Simulation summary

Ba₂NiPtO₆ (P3m1) by PET-OMAD-S (machine-learned potential) (remark: doubtful) => volume per atom 14.1 A^3/atom
TaPt₂B (Cmcm), spin-paired calculation by DFT-r2SCAN => volume per atom 13.3 A^3/atom
ordered Mg₀.₅Zn₀.₅InAsSe (Pm) by DFT-PBEsol => volume per atom 26.4 A^3/atom
Sr₂Pd₃GaAl₄ (P4̄m2) by DFT-r2SCAN => volume per atom 20.3 A^3/atom
Sn₃Se₄ (C2/m), ε_biax = -3% in the (001) plane by MACE-MPA-0 (machine-learned potential) => volume per atom 28.3 A^3/atom
Zn4SSe3 (Pc) by DFT-PBEsol => volume per atom 21.6 A^3/atom
RbTa₈C₄Se₈ (P3̄m1) by DFT-r2SCAN => volume per atom 21.5 A^3/atom
Y₃Rh₉Si₂Bi₃ (P6̄2m) by DFT-r2SCAN => volume per atom 17.7 A^3/atom